compound & symmetry & system & method & remark & result \\
\hline
Pd₃Zn & No. 194 & - & r²SCAN & - & electric field gradient (EFG) Vzz at palladium nuclei -0.86 ×10²¹ V/m²; EFG asymmetry parameter η at the Pd site 0.39; Pd quadrupolar coupling constant CQ (absolute value) 13.7 MHz; highest NQR transition frequency for Pd 3.98 MHz; electric field gradient (EFG) Vzz at zinc nuclei 0.19 ×10²¹ V/m²; EFG asymmetry parameter η at the Zn site 0.00 \\
CuCd₂GaSe₄ & No. 121 & - & r²SCAN+rVV10 and r²SCAN & - & maximum squared thickness-shear coupling factor 1.8 %; highest transverse thin-film piezoelectric coefficient e31,f 0.24 C/m²; largest energy harvesting figure of merit e31,f²/ε 0.6 GPa \\
Rb5SiO4(OH) & C2/m & - & r²SCAN & - & mean vibrational wavenumber of the Rb sublattice 88 cm-1; mean vibrational wavenumber of the H sublattice 1518 cm-1; mean vibrational wavenumber of the Si sublattice 560 cm-1; mean vibrational wavenumber of the O sublattice 367 cm-1 \\
MgAg₉Ga₂ & No. 123 & - & r²SCAN & - & optical reflectivity R at 450 nm 61 %; optical reflectivity R at 550 nm 86 %; optical reflectivity R at 633 nm 92 %; optical reflectivity R at 650 nm 92 % \\
La₂YbSnO₆ & No. 148 & - & r²SCAN & - & electron eff. mass (ab plane) 0.59 m₀; electron effective mass along the c axis 0.40 m₀ \\
Im-3m K(100) on Fm-3m KH(100) & - & - & r²SCAN+rVV10 & - & shortest interatomic distance across the interface 3.11 angstrom; interface dipole 1.01 eV \\
Ge₂As₂Te₅ & No. 164 & electrons in the conduction band & r²SCAN + SOC & The undoped crystal's own electrons and holes change the coefficient by 10 μV/K or more up to 10¹⁸ per cm³ at 300 K, up to 10¹⁹ at 600 K and up to 10²⁰ at 900 K, and the second set's often at heavier doping and lower temperature too. Those values, of which some even have their sign reversed, hang on the gap, and on giving electrons and holes the same relaxation time. r2SCAN usually makes a gap too narrow. HSE06 gives these bands a gap of 0.37 eV & S (900 K, doping 1e+18 cm⁻³) -5 μV K⁻¹; S (900 K, doping 1e+19 cm⁻³) -32 μV K⁻¹; S (900 K, doping 1e+20 cm⁻³) -186 μV K⁻¹; S (900 K, doping 1e+21 cm⁻³) -135 μV K⁻¹ \\
Ti₂NbSi₆ (110) & No. 21 & outermost layer Ti, subsurface 2 Si and, on the other side, outermost layer 2 Si, subsurface Si & r²SCAN & - & average surface formation energy 2.08 J/m^2; average isotropic surface stress (positive = tensile) 0.5 N/m \\